Calculations on C6H18Cl4P2Si in P21/c, no. 14 with r2SCAN+rVV10 yield a 3p orbital population per Cl atom (occupied states) of 5.5 and a normalized first moment of the occupied Cl 3p projected density of states about the VBM of -1.35 eV.

Calculations on Ga5MgO8 in F-43m, no. 216 with DFT (r2SCAN) yield a G of 68.6 GPa, a modulus of elasticity of 183 GPa, a Poisson's ratio of 0.33, a crystal density of 5.58 g cm⁻³, a bulk modulus (K) of 182 GPa and an A^U of 0.34.

Calculations on As2RhY2 in P63/mmc, no. 194 with DFT (r2SCAN) yield a 4d orbital population per Y atom (occupied states) of 1.9, a 4d orbital population per Rh atom (occupied states) of 8.5, a DOS-weighted average of E − EF over occupied Rh 4d states of -2.20 eV, a 4s orbital population per As atom (occupied states) of 1.5, a DOS-weighted average of E − EF over occupied As 4s states of -10.88 eV and a 4p orbital population per As atom (occupied states) of 3.9.

With DFT (r2SCAN), we obtain for MgPdSc in Cmcm, no. 63 a free-carrier plasma frequency of 4.50 eV, a Fermi velocity vF (rms) of 4.68 ×10⁵ m/s, a resistivity–mean free path product (ρλ) of 12.7 ×10⁻¹⁶ Ω m², a lowest free-carrier plasma energy of 4.05 eV, a highest plasma frequency ωp in any direction of 5.20 eV and a ρ0λ along the best axis of 10.7 ×10⁻¹⁶ Ω m².

With hybrid DFT (HSE06), we obtain for Cl6Fr2HoK in Fm-3m, no. 225 (remark: 4f levels left out) a calculated band gap Eg of 6.41 eV.

Calculations on a film of Al3Sc(111) on Ta2C(01−11) with r2SCAN+rVV10 yield an interface separation energy of 3.11 J/m^2, a Wad (capped at 2γ_metal) of 3.00 J/m^2, a contact angle of 0 deg and an interfacial spacing d of 2.22 Å.

Calculations on CuF20Sb2Xe4 in I-4, no. 82 with hybrid DFT (HSE06) yield a calculated minimum direct energy gap of 4.53 eV and a calculated band gap with SOC of 4.51 eV.

Calculations on CaMn2O6Y in Pmn21, no. 31 with r2SCAN+U (remark: metallic, and in good metals electrons carry most of the heat) yield a Pugh's ductility index (B/G) of 2.39, a longitudinal acoustic velocity of 7.52 km s⁻¹, a speed of sound (transverse waves) of 3.90 km s⁻¹, an average elastic wave velocity vm of 4.36 km s⁻¹, a Debye temperature θD of 588 K and a minimum lattice thermal conductivity of 1.7 W m⁻¹ K⁻¹.